compound, space group, system, method, remark, result
ThIn, Pbcm, -, r²SCAN, -, energy above hull 0.0 meV/atom; cohesive energy 4.59 eV/atom; states at Fermi level 0.82 per eV per atom; unenhanced Sommerfeld coefficient 3.86 mJ/(mol K²); density 9.76 g/cm³; formation energy with spin-orbit coupling -0.429 eV/atom
Ti5FeZn4, "P4/mmm, no. 123", -, PBEsol+DMFT, -, electronic heat capacity coefficient γ 22.28 mJ/(mol K²)
Ba3Au3O, "C2/m, no. 12", -, r²SCAN, -, energy above hull 70 meV/atom; cohesive energy 4.04 eV/atom; states at Fermi level 0.62 per eV per atom; unenhanced Sommerfeld coefficient 10.22 mJ/(mol K²); density 7.94 g/cm³; formation energy with spin-orbit coupling -1.271 eV/atom
GaAlS3, "Cmc21, no. 36", -, r2SCAN+rVV10, -, isochoric heat capacity (50 K) 19.0 J/(mol K); isochoric heat capacity (100 K) 52.5 J/(mol K); isochoric heat capacity (200 K) 93.0 J/(mol K); isochoric heat capacity (298 K) 108.5 J/(mol K); isochoric heat capacity (600 K) 120.5 J/(mol K); isochoric heat capacity (1000 K) 123.0 J/(mol K)
Ba2TiO3H, "Immm, no. 71", -, PBEsol+DMFT, -, electronic heat capacity coefficient γ 17.500 mJ/(mol K²)
Y2BiOsO8, "Cmmm, no. 65", -, r²SCAN, -, energy above hull 73 meV/atom; cohesive energy 5.68 eV/atom; states at Fermi level 0.35 per eV per atom; unenhanced Sommerfeld coefficient 10.0 mJ/(mol K²); density 6.97 g/cm³; formation energy with spin-orbit coupling -2.198 eV/atom
Pt2NiAl3, "R3m, no. 160", -0.5% biaxial strain in the (11-20) plane, PBEsol+DMFT, -, electronic heat capacity coefficient γ 8.670 mJ/(mol K²)
Heusler DyPd2Sn, -, -, r²SCAN, 4f levels left out, energy above hull 15 meV/atom; states at Fermi level 0.46 per eV per atom; unenhanced Sommerfeld coefficient 4.36 mJ/(mol K²); density 10.74 g/cm³; formation energy with spin-orbit coupling -0.904 eV/atom
Ag4Mo2O9, P-1, -, r²SCAN, -, energy above hull 51 meV/atom; cohesive energy 4.40 eV/atom; states at Fermi level 0.30 per eV per atom; unenhanced Sommerfeld coefficient 10.8 mJ/(mol K²); density 6.47 g/cm³
AcCoSn2, "Cmcm, no. 63", -, r²SCAN, -, energy above hull 8 meV/atom; cohesive energy 4.18 eV/atom; states at Fermi level 0.31 per eV per atom; unenhanced Sommerfeld coefficient 2.88 mJ/(mol K²); density 8.55 g/cm³; formation energy with spin-orbit coupling -0.490 eV/atom
BaMo6Se8, R-3, -, r²SCAN, -, energy above hull 8 meV/atom; cohesive energy 4.60 eV/atom; states at Fermi level 0.54 per eV per atom; unenhanced Sommerfeld coefficient 19.2 mJ/(mol K²); density 6.61 g/cm³
Ca5Bi2As2, Cmce, -, r2SCAN+rVV10, -, energy above hull 44 meV/atom; cohesive energy 3.63 eV/atom; states at Fermi level 0.38 per eV per atom; unenhanced Sommerfeld coefficient 8.01 mJ/(mol K²); density 4.92 g/cm³; formation energy with spin-orbit coupling -1.171 eV/atom
K2Cu2PuTe4, "C2/m, no. 12", -, r2SCAN+rVV10, -, energy above hull 3 meV/atom; cohesive energy 3.56 eV/atom; states at Fermi level 0.49 per eV per atom; unenhanced Sommerfeld coefficient 10.35 mJ/(mol K²); density 5.98 g/cm³; formation energy with spin-orbit coupling -0.917 eV/atom
ordered Hf0.5Zr0.5Fe2, "F-43m, no. 216", -2% uniaxial strain along [001], PBEsol+DMFT, -, electronic heat capacity coefficient γ 25.932 mJ/(mol K²)
LaNi2GeSb, "P4/nmm, no. 129", -, PBEsol+DMFT, -, electronic heat capacity coefficient γ 6.810 mJ/(mol K²)
Sc3PaS6, "P21/m, no. 11", -, r²SCAN, -, energy above hull 21 meV/atom; cohesive energy 5.73 eV/atom; states at Fermi level 0.32 per eV per atom; unenhanced Sommerfeld coefficient 7.6 mJ/(mol K²); density 4.54 g/cm³; formation energy with spin-orbit coupling -2.110 eV/atom